Simulation summary

wurtzite indium arsenide by BEEF-vdW => volume of the conventional unit cell 121.0 Å³, number of formula units Z 2, volume per atom 30.26 Å³
InGaSb2 (P-4m2) by r²SCAN => volume of the conventional unit cell 255.7 Å³, number of formula units Z 2
KPd2 (Fd-3m) by r²SCAN => volume of the conventional unit cell 478.6 Å³, number of formula units Z 8
thorium silicate (ThSiO4) (I41/amd, No. 141) by r²SCAN => volume of the conventional unit cell 323.5 Å³, number of atoms in the cell 24, volume per atom 13.48 Å³